First-principles data

orthorhombic ZrAuInGa intermetallic in Pmmm, #47
functional: DFT (r2SCAN)
absorption cross section per unit volume of a small sphere in water from 400 to 700 nm: 13 μm²/μm³
absorption cross section per unit volume of a small sphere in water from 700 to 1350 nm: 5.5 μm²/μm³

La2CuZnAl6 in P4mm
functional: DFT (r2SCAN)
absorption cross section per unit volume of a small sphere in water from 400 to 700 nm: 12 μm²/μm³
absorption cross section per unit volume of a small sphere in water from 700 to 1350 nm: 4.4 μm²/μm³